First-principles data

NaHg4F5 (space group P21/m)
functional: PET-MAD, harmonic (on a structure that the potential relaxed and DFT didn't)
lowest optical phonon at Γ (negative if imaginary) by a learned potential: -28 cm⁻¹
highest phonon at Γ without the LO shift by a learned potential: 422 cm⁻¹
lowest phonon among the waves that double the cell (negative if imaginary) by a learned potential: -28 cm⁻¹
most imaginary phonon (negative, or 0 if there is none) by a learned potential: -28 cm⁻¹
top of the phonon spectrum by a learned potential: 422 cm⁻¹

BaCoSiO4 (space group P1)
functional: PET-OMat, harmonic, on a structure that the potential relaxed and DFT didn't
lowest optical phonon at Γ (negative if imaginary) by a learned potential: 21 cm⁻¹
highest phonon at Γ without the LO shift by a learned potential: 940 cm⁻¹
lowest phonon among the waves that double the cell (negative if imaginary) by a learned potential: -41 cm⁻¹
most imaginary phonon (negative, or 0 if there is none) by a learned potential: -41 cm⁻¹
top of the phonon spectrum by a learned potential: 943 cm⁻¹

YBC (space group C2/m)
functional: a learned potential, harmonic, on a structure that the potential relaxed and DFT didn't
lowest optical phonon at Γ (negative if imaginary) by a learned potential: 130 cm⁻¹
highest phonon at Γ without the LO shift by a learned potential: 1441 cm⁻¹
lowest phonon among the waves that double the cell (negative if imaginary) by a learned potential: 34 cm⁻¹
most imaginary phonon (negative, or 0 if there is none) by a learned potential: 0 cm⁻¹
top of the phonon spectrum by a learned potential: 1441 cm⁻¹
mean phonon frequency by a learned potential: 450 cm⁻¹

Hg$_{3}$Pd$_{2}$Ca (space group P6/mmm), element: Ca
functional: PET-MAD, harmonic (on a structure that the potential relaxed and DFT didn't)
lowest optical phonon at Γ (negative if imaginary) by a learned potential: -41 cm⁻¹
highest phonon at Γ without the LO shift by a learned potential: 187 cm⁻¹
lowest phonon among the waves that double the cell (negative if imaginary) by a learned potential: -44 cm⁻¹
most imaginary phonon (negative, or 0 if there is none) by a learned potential: -44 cm⁻¹
top of the phonon spectrum by a learned potential: 202 cm⁻¹

YCsCN$_{2}$F$_{2}$ (space group Pnma)
functional: a learned potential, harmonic, on a structure that the potential relaxed and DFT didn't
lowest optical phonon at Γ (negative if imaginary) by a learned potential: 19 cm⁻¹
highest phonon at Γ without the LO shift by a learned potential: 2200 cm⁻¹
lowest phonon among the waves that double the cell (negative if imaginary) by a learned potential: 4 cm⁻¹
most imaginary phonon (negative, or 0 if there is none) by a learned potential: 0 cm⁻¹
top of the phonon spectrum by a learned potential: 2202 cm⁻¹
mean phonon frequency by a learned potential: 376 cm⁻¹

RuTh$_{2}$N$_{3}$ (space group Immm), element: N
functional: PET-MAD, harmonic, on a structure that the potential relaxed and DFT didn't
lowest optical phonon at Γ (negative if imaginary) by a learned potential: 93 cm⁻¹
highest phonon at Γ without the LO shift by a learned potential: 761 cm⁻¹
lowest phonon among the waves that double the cell (negative if imaginary) by a learned potential: 58 cm⁻¹
most imaginary phonon (negative, or 0 if there is none) by a learned potential: 0 cm⁻¹
top of the phonon spectrum by a learned potential: 881 cm⁻¹
mean phonon frequency by a learned potential: 275 cm⁻¹

CuBe2InTe4 (space group I-42m)
functional: PET-OMAD, harmonic (on a structure that the potential relaxed and DFT didn't)
lowest optical phonon at Γ (negative if imaginary) by a learned potential: 68 cm⁻¹
highest phonon at Γ without the LO shift by a learned potential: 449 cm⁻¹
lowest phonon among the waves that double the cell (negative if imaginary) by a learned potential: 43 cm⁻¹
most imaginary phonon (negative, or 0 if there is none) by a learned potential: 0 cm⁻¹
top of the phonon spectrum by a learned potential: 459 cm⁻¹
mean phonon frequency by a learned potential: 190 cm⁻¹

actinium mononitride (space group P6$_{3}$/mmc)
functional: PET-MAD, harmonic (on a structure that the potential relaxed and DFT didn't)
lowest optical phonon at Γ (negative if imaginary) by a learned potential: 77 cm⁻¹
highest phonon at Γ without the LO shift by a learned potential: 349 cm⁻¹
lowest phonon among the waves that double the cell (negative if imaginary) by a learned potential: 36 cm⁻¹
most imaginary phonon (negative, or 0 if there is none) by a learned potential: 0 cm⁻¹
top of the phonon spectrum by a learned potential: 481 cm⁻¹
mean phonon frequency by a learned potential: 206 cm⁻¹

bismuth chromite (space group Fd-3m)
functional: PET-OMat, harmonic (on a structure that the potential relaxed and DFT didn't)
lowest optical phonon at Γ (negative if imaginary) by a learned potential: -39 cm⁻¹
highest phonon at Γ without the LO shift by a learned potential: 604 cm⁻¹
lowest phonon among the waves that double the cell (negative if imaginary) by a learned potential: -39 cm⁻¹
most imaginary phonon (negative, or 0 if there is none) by a learned potential: -39 cm⁻¹
top of the phonon spectrum by a learned potential: 607 cm⁻¹

KInSn2Se6 (space group P1), element: K
functional: PET-MAD, harmonic (on a structure that the potential relaxed and DFT didn't)
lowest optical phonon at Γ (negative if imaginary) by a learned potential: 39 cm⁻¹
highest phonon at Γ without the LO shift by a learned potential: 242 cm⁻¹
lowest phonon among the waves that double the cell (negative if imaginary) by a learned potential: 17 cm⁻¹
most imaginary phonon (negative, or 0 if there is none) by a learned potential: 0 cm⁻¹
top of the phonon spectrum by a learned potential: 254 cm⁻¹
mean phonon frequency by a learned potential: 122 cm⁻¹

Ti6CuAgN2 (space group Pmmn)
functional: PET-MAD, harmonic (on a structure that the potential relaxed and DFT didn't)
lowest optical phonon at Γ (negative if imaginary) by a learned potential: 71 cm⁻¹
highest phonon at Γ without the LO shift by a learned potential: 599 cm⁻¹
lowest phonon among the waves that double the cell (negative if imaginary) by a learned potential: 43 cm⁻¹
most imaginary phonon (negative, or 0 if there is none) by a learned potential: 0 cm⁻¹
top of the phonon spectrum by a learned potential: 599 cm⁻¹
mean phonon frequency by a learned potential: 275 cm⁻¹

tantalum(IV) telluride (space group P-3m1)
functional: a learned potential, harmonic, on a structure that the potential relaxed and DFT didn't
lowest optical phonon at Γ (negative if imaginary) by a learned potential: 114 cm⁻¹
highest phonon at Γ without the LO shift by a learned potential: 219 cm⁻¹
lowest phonon among the waves that double the cell (negative if imaginary) by a learned potential: 25 cm⁻¹
most imaginary phonon (negative, or 0 if there is none) by a learned potential: -41 cm⁻¹
top of the phonon spectrum by a learned potential: 223 cm⁻¹

Cs6OTe2 (space group Fm-3m), element: Cs
functional: PET-OMAD, harmonic (on a structure that the potential relaxed and DFT didn't)
lowest optical phonon at Γ (negative if imaginary) by a learned potential: 22 cm⁻¹
highest phonon at Γ without the LO shift by a learned potential: 236 cm⁻¹
lowest phonon among the waves that double the cell (negative if imaginary) by a learned potential: 22 cm⁻¹
most imaginary phonon (negative, or 0 if there is none) by a learned potential: 0 cm⁻¹
top of the phonon spectrum by a learned potential: 263 cm⁻¹
mean phonon frequency by a learned potential: 73 cm⁻¹

Cs2HgS2 (space group I4/mmm)
functional: a learned potential, harmonic, on a structure that the potential relaxed and DFT didn't
lowest optical phonon at Γ (negative if imaginary) by a learned potential: 19 cm⁻¹
highest phonon at Γ without the LO shift by a learned potential: 384 cm⁻¹
lowest phonon among the waves that double the cell (negative if imaginary) by a learned potential: 9 cm⁻¹
most imaginary phonon (negative, or 0 if there is none) by a learned potential: 0 cm⁻¹
top of the phonon spectrum by a learned potential: 415 cm⁻¹
mean phonon frequency by a learned potential: 115 cm⁻¹

(H3O)KSO4 (space group P21/c)
functional: a learned potential, harmonic, on a structure that the potential relaxed and DFT didn't
lowest optical phonon at Γ (negative if imaginary) by a learned potential: -28 cm⁻¹
highest phonon at Γ without the LO shift by a learned potential: 3047 cm⁻¹
lowest phonon among the waves that double the cell (negative if imaginary) by a learned potential: -14 cm⁻¹
most imaginary phonon (negative, or 0 if there is none) by a learned potential: -28 cm⁻¹
top of the phonon spectrum by a learned potential: 3070 cm⁻¹

CdAuP (space group F-43m)
functional: a learned potential, harmonic, on a structure that the potential relaxed and DFT didn't
lowest optical phonon at Γ (negative if imaginary) by a learned potential: -105 cm⁻¹
highest phonon at Γ without the LO shift by a learned potential: 134 cm⁻¹
lowest phonon among the waves that double the cell (negative if imaginary) by a learned potential: -28 cm⁻¹
most imaginary phonon (negative, or 0 if there is none) by a learned potential: -105 cm⁻¹
top of the phonon spectrum by a learned potential: 274 cm⁻¹

Hg$_{3}$Li$_{8}$S$_{6}$ (space group C2)
functional: PET-MAD, harmonic (on a structure that the potential relaxed and DFT didn't)
lowest optical phonon at Γ (negative if imaginary) by a learned potential: 18 cm⁻¹
highest phonon at Γ without the LO shift by a learned potential: 459 cm⁻¹
lowest phonon among the waves that double the cell (negative if imaginary) by a learned potential: 10 cm⁻¹
most imaginary phonon (negative, or 0 if there is none) by a learned potential: 0 cm⁻¹
top of the phonon spectrum by a learned potential: 474 cm⁻¹
mean phonon frequency by a learned potential: 246 cm⁻¹

cryolite-type trisodium hexafluorochromate, element: Cr
functional: PET-OMat, harmonic (on a structure that the potential relaxed and DFT didn't)
lowest optical phonon at Γ (negative if imaginary) by a learned potential: 61 cm⁻¹
highest phonon at Γ without the LO shift by a learned potential: 537 cm⁻¹
lowest phonon among the waves that double the cell (negative if imaginary) by a learned potential: 22 cm⁻¹
most imaginary phonon (negative, or 0 if there is none) by a learned potential: 0 cm⁻¹
top of the phonon spectrum by a learned potential: 575 cm⁻¹
mean phonon frequency by a learned potential: 247 cm⁻¹

ThMnSbN (space group P4/nmm), element: N
functional: PET-OMat, harmonic (on a structure that the potential relaxed and DFT didn't)
lowest optical phonon at Γ (negative if imaginary) by a learned potential: 69 cm⁻¹
highest phonon at Γ without the LO shift by a learned potential: 454 cm⁻¹
lowest phonon among the waves that double the cell (negative if imaginary) by a learned potential: 36 cm⁻¹
most imaginary phonon (negative, or 0 if there is none) by a learned potential: 0 cm⁻¹
top of the phonon spectrum by a learned potential: 573 cm⁻¹
mean phonon frequency by a learned potential: 203 cm⁻¹

Pt$_{2}$RbTe$_{3}$ (space group R-3m), element: Rb
functional: a learned potential, harmonic, on a structure that the potential relaxed and DFT didn't
lowest optical phonon at Γ (negative if imaginary) by a learned potential: 44 cm⁻¹
highest phonon at Γ without the LO shift by a learned potential: 196 cm⁻¹
lowest phonon among the waves that double the cell (negative if imaginary) by a learned potential: 19 cm⁻¹
most imaginary phonon (negative, or 0 if there is none) by a learned potential: 0 cm⁻¹
top of the phonon spectrum by a learned potential: 196 cm⁻¹
mean phonon frequency by a learned potential: 118 cm⁻¹

Ca$_{2}$NaKB$_{2}$O$_{6}$ (space group P-6m2)
functional: a learned potential, harmonic, on a structure that the potential relaxed and DFT didn't
lowest optical phonon at Γ (negative if imaginary) by a learned potential: -126 cm⁻¹
highest phonon at Γ without the LO shift by a learned potential: 1242 cm⁻¹
lowest phonon among the waves that double the cell (negative if imaginary) by a learned potential: -124 cm⁻¹
most imaginary phonon (negative, or 0 if there is none) by a learned potential: -126 cm⁻¹
top of the phonon spectrum by a learned potential: 1381 cm⁻¹

KZn3Bi3 (space group Pm-3n), element: K
functional: a learned potential, harmonic, on a structure that the potential relaxed and DFT didn't
lowest optical phonon at Γ (negative if imaginary) by a learned potential: -56 cm⁻¹
highest phonon at Γ without the LO shift by a learned potential: 196 cm⁻¹
lowest phonon among the waves that double the cell (negative if imaginary) by a learned potential: -56 cm⁻¹
most imaginary phonon (negative, or 0 if there is none) by a learned potential: -56 cm⁻¹
top of the phonon spectrum by a learned potential: 196 cm⁻¹

CuSrI$_{3}$ (space group I-4m2), element: Sr
functional: a learned potential, harmonic, on a structure that the potential relaxed and DFT didn't
lowest optical phonon at Γ (negative if imaginary) by a learned potential: 13 cm⁻¹
highest phonon at Γ without the LO shift by a learned potential: 152 cm⁻¹
lowest phonon among the waves that double the cell (negative if imaginary) by a learned potential: 6 cm⁻¹
most imaginary phonon (negative, or 0 if there is none) by a learned potential: 0 cm⁻¹
top of the phonon spectrum by a learned potential: 184 cm⁻¹
mean phonon frequency by a learned potential: 81 cm⁻¹

Ta3NTe3 (space group P63/m), element: Te
functional: a learned potential, harmonic, on a structure that the potential relaxed and DFT didn't
lowest optical phonon at Γ (negative if imaginary) by a learned potential: 58 cm⁻¹
highest phonon at Γ without the LO shift by a learned potential: 384 cm⁻¹
lowest phonon among the waves that double the cell (negative if imaginary) by a learned potential: 32 cm⁻¹
most imaginary phonon (negative, or 0 if there is none) by a learned potential: 0 cm⁻¹
top of the phonon spectrum by a learned potential: 384 cm⁻¹
mean phonon frequency by a learned potential: 164 cm⁻¹

La2IClO6 (space group P21212), element: I
functional: a learned potential, harmonic, on a structure that the potential relaxed and DFT didn't
lowest optical phonon at Γ (negative if imaginary) by a learned potential: 29 cm⁻¹
highest phonon at Γ without the LO shift by a learned potential: 768 cm⁻¹
lowest phonon among the waves that double the cell (negative if imaginary) by a learned potential: 20 cm⁻¹
most imaginary phonon (negative, or 0 if there is none) by a learned potential: 0 cm⁻¹
top of the phonon spectrum by a learned potential: 788 cm⁻¹
mean phonon frequency by a learned potential: 340 cm⁻¹

TcCoSi (space group P4/nmm)
functional: a learned potential, harmonic, on a structure that the potential relaxed and DFT didn't
lowest optical phonon at Γ (negative if imaginary) by a learned potential: 180 cm⁻¹
highest phonon at Γ without the LO shift by a learned potential: 435 cm⁻¹
lowest phonon among the waves that double the cell (negative if imaginary) by a learned potential: -40 cm⁻¹
most imaginary phonon (negative, or 0 if there is none) by a learned potential: -40 cm⁻¹
top of the phonon spectrum by a learned potential: 451 cm⁻¹

PaScBa$_{2}$O$_{6}$ (space group Fm-3m)
functional: PET-MAD, harmonic, on a structure that the potential relaxed and DFT didn't
lowest optical phonon at Γ (negative if imaginary) by a learned potential: -152 cm⁻¹
highest phonon at Γ without the LO shift by a learned potential: 799 cm⁻¹
lowest phonon among the waves that double the cell (negative if imaginary) by a learned potential: -132 cm⁻¹
most imaginary phonon (negative, or 0 if there is none) by a learned potential: -152 cm⁻¹
top of the phonon spectrum by a learned potential: 801 cm⁻¹
frequency of the octahedra's tilt (negative if imaginary) by a learned potential: -152 cm⁻¹

OsZrH$_{6}$ (space group Fm-3m), element: H
functional: a learned potential, harmonic, on a structure that the potential relaxed and DFT didn't
lowest optical phonon at Γ (negative if imaginary) by a learned potential: -568 cm⁻¹
highest phonon at Γ without the LO shift by a learned potential: 2713 cm⁻¹
lowest phonon among the waves that double the cell (negative if imaginary) by a learned potential: -625 cm⁻¹
most imaginary phonon (negative, or 0 if there is none) by a learned potential: -625 cm⁻¹
top of the phonon spectrum by a learned potential: 2713 cm⁻¹

Tc$_{3}$CsTe$_{3}$ (space group P6$_{3}$/m)
functional: a learned potential, harmonic, on a structure that the potential relaxed and DFT didn't
lowest optical phonon at Γ (negative if imaginary) by a learned potential: 44 cm⁻¹
highest phonon at Γ without the LO shift by a learned potential: 244 cm⁻¹
lowest phonon among the waves that double the cell (negative if imaginary) by a learned potential: 19 cm⁻¹
most imaginary phonon (negative, or 0 if there is none) by a learned potential: 0 cm⁻¹
top of the phonon spectrum by a learned potential: 256 cm⁻¹
mean phonon frequency by a learned potential: 139 cm⁻¹

Li2BeH4 (space group Pc)
functional: a learned potential, harmonic, on a structure that the potential relaxed and DFT didn't
lowest optical phonon at Γ (negative if imaginary) by a learned potential: 158 cm⁻¹
highest phonon at Γ without the LO shift by a learned potential: 1757 cm⁻¹
lowest phonon among the waves that double the cell (negative if imaginary) by a learned potential: 64 cm⁻¹
most imaginary phonon (negative, or 0 if there is none) by a learned potential: 0 cm⁻¹
top of the phonon spectrum by a learned potential: 1829 cm⁻¹
mean phonon frequency by a learned potential: 791 cm⁻¹

Sc$_{16}$O$_{21}$ (space group P-1)
functional: a learned potential, harmonic, on a structure that the potential relaxed and DFT didn't
lowest optical phonon at Γ (negative if imaginary) by a learned potential: 96 cm⁻¹
highest phonon at Γ without the LO shift by a learned potential: 686 cm⁻¹
lowest phonon among the waves that double the cell (negative if imaginary) by a learned potential: 50 cm⁻¹
most imaginary phonon (negative, or 0 if there is none) by a learned potential: 0 cm⁻¹
top of the phonon spectrum by a learned potential: 697 cm⁻¹
mean phonon frequency by a learned potential: 374 cm⁻¹

VRbCs$_{4}$O$_{4}$ (space group I4$_{1}$/a), element: Rb
functional: a learned potential, harmonic, on a structure that the potential relaxed and DFT didn't
lowest optical phonon at Γ (negative if imaginary) by a learned potential: 17 cm⁻¹
highest phonon at Γ without the LO shift by a learned potential: 817 cm⁻¹
lowest phonon among the waves that double the cell (negative if imaginary) by a learned potential: -10 cm⁻¹
most imaginary phonon (negative, or 0 if there is none) by a learned potential: -10 cm⁻¹
top of the phonon spectrum by a learned potential: 817 cm⁻¹